- Ba$_{5}$Er$_{8}$Zn$_{4}$O$_{21}$ [I4/m, #87]: r2SCAN nearest-neighbour bond length d(Zn–O) 1.97 Å, nearest-neighbour bond length d(Er–O) 2.26 Å, nearest-neighbour bond length d(Ba–O) 2.64 Å
- Co$_{6}$Sn$_{2}$B [Fm$\bar{3}$m, #225]: r2SCAN net spin moment 0.0 μB/atom
- Zn$_{2}$TeSe [R3m, #160], holes: r²SCAN + spin-orbit coupling (remark: The undoped crystal's own electrons and holes change the coefficient by 10 μV/K or more up to 10¹⁸ per cm³ at 900 K, and the second set's often at heavier doping and lower temperature too. Those values hang on the gap, and on giving electrons and holes the same relaxation time. r2SCAN usually makes a gap too narrow. HSE06 gives these bands a gap of 1.26 eV) thermoelectric power at 900 K and a carrier density of 1e+18 cm⁻³ 518 μV/K, thermoelectric power at 900 K and a carrier density of 1e+19 cm⁻³ 365 μV/K, thermoelectric power at 900 K and a carrier density of 1e+20 cm⁻³ 190 μV/K, thermoelectric power at 900 K and a carrier density of 1e+21 cm⁻³ 75 μV/K
- LiMnVF$_{6}$ [P4$_{2}$nm, #102]: r²SCAN+U calculated minimum direct band gap 1.89 eV
- cubic Fe (100) on top of orthorhombic BaTiO$_{3}$ (100): r²SCAN+rVV10 with HSE06 band edges (remark: this method failed a lab check: a barrier's change between two metals on one substrate) electron barrier height 0.98 eV, hole barrier height 2.54 eV
- LaScN₂ [R3m, no. 160]: PBEsol formation energy per atom -1.5 eV per atom
- Gd$_{4}$B$_{4}$O$_{11}$F$_{2}$ [C2/c, #15]: r2SCAN largest sphere-integrated spin magnetic moment 6.89 Bohr magnetons, energy of the lowest competing magnetic order relative to the lowest altermagnetic order -0.1 meV per magnetic atom
- AgTaCl$_{6}$ [R$\bar{3}$, #148], pressurized to 0.5 GPa: HSE06 calculated minimum vertical band gap 3.274 eV